First-principles data

Formula & Symmetry & Theory & Result \\
\hline
IrRhCo$_6$ & Fm-3m & r2SCAN meta-GGA & conventional cell volume (32 atoms) 383.4 Å³ \\
Al$_2$TeSe & R3m & r2SCAN+rVV10 & unit cell volume (hexagonal axes) 337.5 Å³; number of formula units Z 3 \\
ZrH$_3$ (zirconium trihydride) & Pm-3n & r2SCAN meta-GGA & unit cell volume (Z = 2) 57.12 Å³ \\
SnGe$_2$Si & C2/c & r2SCAN meta-GGA & cell volume 792.6 Å³; number of formula units Z 8 \\
Sc$_3$Ag$_2$AsTe$_4$ & R-3m & r2SCAN meta-GGA & volume of the conventional unit cell (hexagonal axes) 753.6 Å³; number of atoms in the cell 30; volume per atom 25.12 Å³ \\
Al$_8$Cu$_4$Th & I4/mmm & r2SCAN meta-GGA & unit-cell volume (Z = 2) 400.9 Å³; volume per atom 15.42 Å³ \\
CaSnTe2 & P4/mmm & SG4 & volume of the conventional unit cell 124.6 Å³; number of atoms in the cell 4; volume per atom 31.15 Å³ \\
ZnCdBa$_2$O$_2$S$_2$ & P3m1 & r2SCAN+rVV10 & cell volume V 178.9 Å³; number of formula units Z 1 \\
TaB$_4$ (tantalum tetraboride) & P4/mbm & DFT (PBE) & unit cell volume (Z = 4) 187.4 Å³ \\
Cu$_2$Pd & C2/m & r2SCAN meta-GGA & cell volume (Z = 4) 152.4 Å³ \\
Cs2WBr6 & Fm-3m & PET-OMat-S (machine-learned potential) & conventional cell volume (Z = 4) 1365 Å³ \\
MoW$_2$O$_9$ & Cmmm & DFT (PBEsol) & cell volume 357.3 Å³; number of formula units Z 2 \\